Calculated properties

formula  space group  system  theory  remark  result
Pd₇Cd  Fm3̄m  -  r2SCAN+SOC  -  volume per atom 15.4 Å^3/atom
Pt₇Ni  Fm3̄m  under biaxial strain of +1% in the (001) plane  MEAM (force field)  -  lowest zone-center optical phonon frequency (negative if imaginary) 79.89 cm-1
Nb₂AuN  Cmcm  -  r²SCAN  -  unscreened Drude plasma frequency ħω_p 3.79 eV; lowest of the three principal unscreened plasma energies 2.12 eV; lowest plasmon energy ħω_pl 14.92 eV; absorptance averaged over the solar spectrum in the opaque limit 40 %; visible light transmittance of a 10 nm film 18 %; spectral width of the hyperbolic regime 0.00 eV
InAl₃Sb₄  R3m  (112̄0) surface plane, thickness t = 8.8 Å  GGA-PBEsol  -  surface energy 0.55 J m-2
Na₃TaF₈  C2/c  p-type transport  HSE06+SOC  The holes are so heavy that they may hop rather than move in bands, which the calculation assumes  largest ratio of power factor to scattering time at 300 K 4.5 ×10¹⁰ W/(m K² s); largest ratio of power factor to scattering time at 600 K 4.0 ×10¹⁰ W/(m K² s); largest ratio of power factor to scattering time at 900 K 3.5 ×10¹⁰ W/(m K² s)
Hf₃ZnN  Cmcm  -  r²SCAN  -  unscreened Drude plasma frequency ħω_p 3.90 eV; lowest of the three principal unscreened plasma energies 2.66 eV; lowest plasmon energy ħω_pl 16.91 eV; absorptance averaged over the solar spectrum in the opaque limit 49 %; visible light transmittance of a 10 nm film 26 %; spectral width of the hyperbolic regime 0.00 eV
K₂Cu₂ThS₄  C2/m  -  r²SCAN  -  K-projected mean phonon frequency 113 cm-1; Cu-projected mean phonon frequency 103 cm-1; Th-projected mean phonon frequency 103 cm-1; S-projected mean phonon frequency 224 cm-1
YCu₃S₃  R3̄  -  TASK  -  calculated Eg^dir − Eg (TASK) 0.41 eV
Ti4SiAsN2  P-6m2  -  r²SCAN  -  perceptual lightness L* 81; colour parameter a* 1; CIELAB b* (+ yellow, − blue) 3; chroma C* 4
Cu7Ag  Pmmm  -  r²SCAN  -  reflectivity at 450 nm 57 %; reflectivity at 550 nm 66 %; reflectivity at 633 nm 73 %; reflectivity at 650 nm 75 %
Hg₅ZnS₂Te₄  P3m1  at the lattice parameters of Cd₅ZnS₂Te₄  r²SCAN  -  lowest zone-center optical phonon frequency (negative if imaginary) 11.52 cm-1
FeRh₄CuAl₂  P4/mmm  -  r²SCAN  -  distance between the nearest iron and rhodium atoms 2.57 angstrom; distance between the nearest rhodium and aluminum atoms 2.57 angstrom; distance between the nearest rhodium and copper atoms 2.58 angstrom
IrSi3P2  P1  -  r²SCAN  -  refractive index with the optical electric field at polar angle 68° from the z-axis and azimuthal angle −160° from the x-axis 3.774; refractive index with the optical electric field at polar angle 74° from the z-axis and azimuthal angle 103° from the x-axis 3.910; refractive index with the optical electric field at polar angle 28° from the z-axis and azimuthal angle −20° from the x-axis 4.039
C₈H₂₂CeCl₃O₃  P1̄  -  r2SCAN+rVV10 shifted to the HSE06 gap  -  589 nm refractive index for polarization 23° off the c-axis 1.51; principal refractive index at 589 nm (34° from a) 1.53; refractive index at 589 nm in a direction 45° from the b axis 1.54
ThNi₂Sn₂  P4/nmm  -  r²SCAN  -  intraband plasma frequency 4.22 eV; rms band velocity at the Fermi level 5.51 ×10⁵ m/s; ρλ 15.7 ×10⁻¹⁶ Ω m²; lowest Drude plasma frequency 3.72 eV; largest intraband plasma frequency 4.44 eV; ρ × λ (best axis) 13.8 ×10⁻¹⁶ Ω m²
GaAlS3  P21/m  -  r2SCAN+rVV10  -  per-atom electron population of the occupied Ga(4s) states 0.9; Ga 4s-band center vs. VBM (occupied states) -7.77 eV; per-atom electron population of the occupied Ga(4p) states 1.7; per-atom electron population of the occupied Al(3p) states 1.6; per-atom electron population of the occupied S(3p) states 4.7; S 3p-band center vs. VBM (occupied states) -2.87 eV